First-principles data

Q: What does DFT (PBEsol) give for Ba8Zn3HgAs2P6 [P1]?
A: The volume of the unit cell is 591.1 Å³, the number of formula units Z is 1 and the volume per atom is 29.56 Å³.